Q: What does r2SCAN meta-GGA give for a (010) thin film of F3 Yb1 (ca. 10 Å thick) (remark: 4f levels left out)?
A: The theoretical band-gap energy is 7.8 eV.

Task: estimate the DFT (PBE) result for orthorhombic Sb2Se3 (Pnma).
Answer: theoretical band-gap energy 0.8 eV
As measured, it has a band gap of 1.2 eV (orthorhombic).